Within r2SCAN, YFe2Si2 (I4/mmm, tetragonal) is found to have a shear modulus of 72.8 GPa, an elastic modulus of 184 GPa, a negative ratio of transverse to axial strain of 0.26, a theoretical density of 5.47 g/cc, a bulk modulus B of 130 GPa and an elastic anisotropy (universal index) of 0.42.